r2SCAN meta-GGA gives NaRh2O4 [Pnma] a lightness (L*) of 58, a color coordinate a* of -4, a CIELAB b* of -6 and a C* (CIELAB color) of 7. r2SCAN meta-GGA gives HfNiSi2 [Immm] a lightness (L*) of 76, a color coordinate a* of -4, a CIELAB b* of 5 and a C* (CIELAB color) of 6.